Simulation summary

Compound, Space group, Functional, Remark, Result
zinc-blende lithium iodide, -, MACE-MPA-0 (machine-learned potential), -, volume of the conventional unit cell (8 atoms) 267.9 Å³
tetragonal HfVAl₂, #123, PBEsol, -, volume of the conventional unit cell 64.34 Å³; number of formula units Z 1
Fe3Co4Ga, P4/mmm, SevenNet-0 (machine-learned potential), -, volume of the conventional unit cell 93.20 Å³; number of atoms in the cell 8
tetragonal TaNbCo₆, #123, SevenNet-0 (machine-learned potential), -, volume of the conventional unit cell 96.79 Å³; number of atoms in the cell 8; volume per atom 12.10 Å³
tetragonal Rh₂NiInB, #123, r²SCAN+rVV10, -, volume of the conventional unit cell (5 atoms) 64.99 Å³; volume per atom 13.00 Å³
monoclinic Ag₂Cu₃AuSn₂, #6, CHGNet 0.3.0 (machine-learned potential), doubtful: it relaxed to a cell whose proportions differ from the given one's by over 8%, volume of the conventional unit cell (8 atoms) 138.3 Å³
TiVO4, Pmn21, HSE06, -, volume of the conventional unit cell 132.1 Å³; number of atoms in the cell 12
tetragonal In₂GaP₃, #119, SevenNet-0 (machine-learned potential), -, volume of the conventional unit cell (Z = 2) 293.2 Å³
Na4MgTe2Cl2, I4/mmm, PBE, -, volume of the conventional unit cell (18 atoms) 473.2 Å³
rhombohedral CaBi₂GeO₆, #146, SevenNet-0 (machine-learned potential), -, volume of the conventional unit cell (hexagonal axes) 418.3 Å³; number of formula units Z 3; volume per atom 13.94 Å³
rhombohedral AuAlF₆, #148, SOGGA11, -, "volume of the conventional unit cell (hexagonal axes, Z = 3) 354.0 Å³"
In2Si5, R-3m, r2SCAN, -, "volume of the conventional unit cell (hexagonal axes, Z = 3) 406.4 Å³; volume per atom 19.35 Å³"